BaAl2Ge2 (I4/mmm) by r2SCAN => magnetic moment 0.00 μB per formula unit
BaCu2GeSe2S2 (Ama2) by r2SCAN => magnetic moment 0.00 μB per formula unit
Ba7ScHf6O20(OH) (P1) by r2SCAN => magnetic moment 0.00 μB per formula unit
4H-SiC by r2SCAN => magnetic moment 0.00 μB per formula unit
BaNd2Ir2H12Te (P-3m1) by r2SCAN (remark: 4f moments left out) => magnetic moment 0.00 μB per formula unit
TiIrBi (F-43m) by r2SCAN => magnetic moment 0.00 μB per formula unit
Li3Ag3CuF8 (C2/m) by r2SCAN+U => magnetic moment 1.00 μB per formula unit
Ru2CrGa (Fm-3m) by r2SCAN => magnetic moment 0.00 μB per formula unit